{"compound": "CaGa₂", "space_group": "No. 194", "method": "first-order quasi-harmonic phonons in HSE06 (with r2SCAN's k-mesh correction)", "average linear thermal expansion coefficient at 300 K (HSE06) [×10⁻⁶ K⁻¹]": 19.2, "average Grüneisen parameter at 300 K (HSE06)": 1.56, "(∂P/∂T)_V at 300 K (HSE06) [MPa/K]": 2.87, "HSE06-calculated bulk modulus in the Reuss approximation at T = 300 K [GPa]": 47.2, "constant-pressure heat capacity Cp at 300 K (HSE06) [J/(mol K)]": 73.2, "HSE06 volume at 300 K including vibrational effects [A^3/atom]": 21.69}
{"compound": "Sc2Pt4Ga3", "space_group": "C2/m", "method": "DFT (r2SCAN)", "E_above_hull [meV atom⁻¹]": 96, "E_coh per atom [eV/atom]": 5.35, "electronic density of states at the Fermi level N(EF) [per eV per atom]": 0.26, "bare electronic specific heat coefficient γ [mJ/(mol K²)]": 5.40, "crystal density [g/cc]": 11.76, "SOC-corrected formation energy [eV/atom]": -0.954}